{"compound": "orthorhombic SnZnBa2S5", "space_group": "Cmc21", "method": "r2SCAN+rVV10", "number of 5p electrons per barium atom in filled states": 6.0, "normalized first moment of the occupied Ba 5p projected density of states about the VBM [eV]": -11.82, "number of 3d electrons per zinc atom in filled states": 10, "normalized first moment of the occupied Zn 3d projected density of states about the VBM [eV]": -5.95, "number of 5s electrons per tin atom in filled states": 1.2, "normalized first moment of the occupied Sn 5s projected density of states about the VBM [eV]": -7.75}
{"compound": "tetragonal AlGaSrSe4", "space_group": "P4/nbm", "system": "absolute temperature 600 K", "method": "r2SCAN+rVV10", "κ_lat [W m-1 K-1]": 1.4, "isotopically pure lattice thermal conductivity [W m-1 K-1]": 1.4, "polycrystalline lattice thermal conductivity (100 nm grain size) [W m-1 K-1]": 1.2, "phonon thermal diffusivity [mm²/s]": 0.92, "isochoric heat capacity per unit volume [MJ/(m³ K)]": 1.54, "heat-capacity-weighted anharmonic phonon linewidth as a percentage of frequency": 2.9}
{"compound": "monoclinic HgCu2SiSe3S", "space_group": "Cm", "method": "r2SCAN", "calculated spin-orbit-corrected direct band-gap energy [eV]": 0.35}
{"compound": "M'-lutetium tantalate", "space_group": "P2/c", "system": "hafnium at the lutetium position (Hf_Lu), 1 of 4 replaced", "method": "WC", "net spin magnetisation per cell [μ_B]": 0.929, "max. atomic spin moment ms [μ_B]": 0.530}
{"compound": "trigonal Ca2SrAs2", "space_group": "P-3m1", "method": "r2SCAN with spin–orbit coupling", "Seebeck coefficient at zero doping and T = 900 K [μV K⁻¹]": -517}
{"compound": "rhombohedral PdNi2Ca", "space_group": "R-3m", "method": "r2SCAN", "Fermi-level density of states [per eV per atom]": 0.62}
{"compound": "amorphous Ga65In35 oxide", "method": "r2SCAN", "remark": "a learned potential made the glass", "low-frequency dielectric constant": 14.407}
{"compound": "Cd3Y6Al2In", "space_group": "Immm", "method": "LDA", "calculated band gap Eg [eV]": 0.00}
{"compound": "hexagonal Al3PdRh2Hf3", "space_group": "P-62m", "system": "-2% (0001) biaxial strain", "method": "r2SCAN", "lattice strain perpendicular to the (0001) planes [%]": 2.976}
{"compound": "MgS2O6F2", "space_group": "P-3", "system": "electrons", "method": "HSE06 with spin–orbit coupling", "maximum power factor divided by relaxation time at room temperature [×10¹⁰ W/(m K² s)]": 3.2, "maximum power factor divided by relaxation time at 600 K [×10¹⁰ W/(m K² s)]": 8.9, "maximum power factor divided by relaxation time at 900 K [×10¹⁰ W/(m K² s)]": 16}
{"compound": "orthorhombic NiTiP", "space_group": "Pnma", "method": "r2SCAN", "plasma frequency along the a axis [eV]": 2.6, "ωp (E ∥ b) [eV]": 1.9, "c-axis plasma frequency [eV]": 2.1}
{"compound": "3R-tantalum disulfide", "system": "+2% (0001) biaxial strain", "method": "HSEsol", "density of electronic states g(E) within roughly 0.2 eV on either side of the Fermi level [states/eV per atom]": 0.653, "avg. Fermi velocity vF [10⁵ m/s]": 3.134}
{"compound": "tetragonal SnZn2PtBa", "space_group": "I4mm", "method": "r2SCAN", "Im ε_inter at ħω = 3 eV": 8.6, "Im ε_inter at ħω = 5 eV": 5.3}
{"compound": "Li3Co3FeO8", "space_group": "C2/m", "method": "r2SCAN+U", "me* at 4° from a [m_e]": 1.5, "b-axis electron effective mass [m_e]": 2.7, "electron mass 4° off the ab-plane normal [m_e]": 5.7}
{"compound": "tetragonal InHg2Ca3", "space_group": "P4/mmm", "method": "r2SCAN", "DOS at the Fermi level (SOC included) [per eV per atom]": 0.46}
{"compound": "tetragonal MnK3Cl5", "space_group": "I4/mcm", "method": "r2SCAN+U+rVV10", "hull distance [meV/atom]": 40, "ρ [g/cc]": 2.37}
{"compound": "monoclinic Sc6BiS3", "space_group": "P21/m", "method": "r2SCAN", "bulk modulus B [GPa]": 80}
{"compound": "triclinic AmSrRaSbO6", "space_group": "P-1", "method": "r2SCAN", "E_form [eV atom⁻¹]": -2.68}
{"compound": "orthorhombic CuMgO2", "space_group": "Cmme", "system": "uniaxially strained by +3% along [010]", "method": "SevenNet-0 (machine-learned potential)", "remark": "without LO-TO splitting", "maximum zone-center phonon frequency (no LO-TO splitting) [cm^-1]": 479}
{"compound": "trigonal Zn2Cu2Mg3P4", "space_group": "P-3m1", "system": "uniaxially strained by -1.6% along [11-20]", "method": "HSE06", "calculated band gap Eg [eV]": 0.00}
{"compound": "trigonal KRb2At3", "space_group": "P-3m1", "method": "r2SCAN+rVV10", "hull distance [meV/atom]": 1, "ρ [g/cc]": 4.64, "ΔHf (incl. SOC) [eV atom⁻¹]": -1.392}
{"compound": "orthorhombic antimony sulfobromide (SbSBr)", "space_group": "Pnma", "method": "r2SCAN+rVV10", "Sb-site Vzz [×10²¹ V/m²]": -22.3, "EFG asymmetry (Sb)": 0.16, "absolute value of the nuclear quadrupole coupling constant of antimony [MHz]": 292, "position of the highest-frequency peak in the antimony NQR spectrum [MHz]": 87.3, "S-site Vzz [×10²¹ V/m²]": 6.18, "EFG asymmetry (S)": 0.96}
{"compound": "monoclinic Ti2Si2O7", "space_group": "C2/m", "method": "r2SCAN+U", "max. atomic-sphere spin moment ms [μ_B]": 0.73}
{"compound": "tetragonal Pd15HfMg4", "space_group": "P4/mmm", "method": "r2SCAN", "average QTAIM charge of Mg [e]": 1.62, "average QTAIM charge of Hf [e]": 1.86, "average QTAIM charge of Pd [e]": -0.56}